Computed values

Crystal & Symmetry & Functional & Remark & Result \\
\hline
Ta$_{3}$SnS$_{6}$ & P6$_{3}$/mcm & DFT-PBE & - & cell volume V 429.5 Å³; number of atoms in the cell 20 \\
SiC & Imm2 & r²SCAN+rVV10 & - & cell volume V (16 atoms) 226.4 Å³ \\
Ru3ZnSiGe & I4/mmm, #139 & DFT-PBEsol & - & cell volume 312.2 Å³; number of formula units Z 4 \\
Cu3Au-type NaPb$_{3}$ & - & DFT-r2SCAN & - & cell volume (4 atoms) 116.7 Å³; volume per atom 29.17 Å³ \\
ThPtSn & F-43m & DFT-r2SCAN & - & volume of the conventional unit cell (12 atoms) 314.0 Å³; volume per atom 26.17 Å³ \\
Ba$_{3}$LaLu$_{2}$ScO$_{9}$ & I4mm & DFT-r2SCAN & - & cell volume V (Z = 2) 525.8 Å³ \\
NaLi$_{2}$In$_{3}$Se$_{3}$S$_{3}$ & P31m & r²SCAN+rVV10 & - & volume of the conventional unit cell (12 atoms) 250.6 Å³ \\
Hg2Zn2SeTe3 & P-4m2 & DFT-r2SCAN & - & volume of the unit cell (8 atoms) 242.3 Å³ \\
Ti14TaNb & Amm2 & DFT-r2SCAN & - & unit cell volume 559.7 Å³; number of formula units Z 2 \\
NaLi$_{3}$B$_{4}$O$_{8}$ & P1 & SevenNet-l3i5 (machine-learned potential) & - & volume of the unit cell 174.7 Å³; number of formula units Z 1; volume per atom 10.92 Å³ \\
UGeO$_{4}$ & I4$_{1}$/amd & DFT-r2SCAN & - & cell volume (24 atoms) 327.6 Å³; volume per atom 13.65 Å³ \\
Ti$_{3}$Pt$_{3}$Ge$_{2}$Si & Imm2 & DFT-PBEsol & - & volume of the unit cell (Z = 2) 306.8 Å³ \\
zinc-blende CuI & - & PBE+U & - & volume of the unit cell (8 atoms) 230.7 Å³ \\
YInGa$_{2}$N$_{4}$ & I-4 & DFT-PBEsol & - & conventional cell volume (16 atoms) 220.1 Å³ \\
ErGa$_{3}$ & Pm-3m & AM05+U & - & volume of the unit cell 72.41 Å³; number of formula units Z 1 \\
Pb$_{2}$CdSn$_{2}$S$_{5}$ & R-3m & r²SCANh & - & cell volume V (hexagonal axes, Z = 3) 733.2 Å³ \\
Ag$_{2}$Cd$_{2}$P$_{3}$S$_{9}$ & C2 & DFT-HSE06 & - & unit-cell volume (64 atoms) 1555 Å³; volume per atom 24.29 Å³ \\
VSn$_{4}$S$_{6}$Se$_{4}$ & P3m1 & rVV10 & - & cell volume V (Z = 1) 357.7 Å³; volume per atom 23.85 Å³ \\
Bi$_{3}$S$_{3}$O$_{2}$ & I4/mmm & DFT (LDA) & - & unit cell volume 641.8 Å³; number of formula units Z 4; volume per atom 20.06 Å³ \\
ZrVRu$_{2}$ & P4/mmm & DFT-HSE06 & - & unit cell volume (Z = 1) 61.81 Å³; volume per atom 15.45 Å³ \\
KNaNb$_{2}$O$_{6}$ & Cm & DFT (LDA) & doubtful & unit cell volume (20 atoms) 245.3 Å³ \\
Ba$_{2}$SO & P-4m2 & DFT-HSE06 & - & unit cell volume (Z = 1) 132.5 Å³ \\
In$_{2}$GaP$_{3}$ & I-4m2 & PET-OMat-S (machine-learned potential) & - & unit-cell volume 293.9 Å³; number of formula units Z 2; volume per atom 24.49 Å³ \\
HoYNBr$_{3}$ & C2/m & r²SCAN+rVV10 & - & unit cell volume 606.0 Å³; number of formula units Z 4; volume per atom 25.25 Å³ \\
MgV$_{2}$O$_{6}$ & C2/m & DFT-PBE & - & conventional cell volume 248.8 Å³; number of formula units Z 2; volume per atom 13.82 Å³ \\
SrCu$_{2}$Sb$_{2}$ & P4/nmm & PET-OMAD-S (machine-learned potential) & - & unit cell volume (Z = 2) 217.4 Å³ \\
Ca$_{2}$LaNbO$_{6}$ & C2/m & DFT-PBEsol & - & unit cell volume 280.8 Å³; number of formula units Z 2 \\
V5Zn & Cmmm & PET-MAD-S 1.6 (machine-learned potential) & - & volume of the conventional unit cell (Z = 2) 159.9 Å³ \\
Lu3ScSb2 & P-4m2 & DFT-PBEsol & - & cell volume V 146.8 Å³; number of atoms in the cell 6; volume per atom 24.47 Å³ \\
NbAs & I4$_{1}$md & DFT-PBEsol & - & cell volume V (8 atoms) 137.5 Å³ \\
TiO & P-62m & r²SCAN+U & - & unit cell volume (6 atoms) 62.88 Å³ \\
Ba$_{2}$SrWS$_{6}$ & C2/m & DFT-PBEsol & - & unit cell volume 515.7 Å³; number of formula units Z 2; volume per atom 25.78 Å³ \\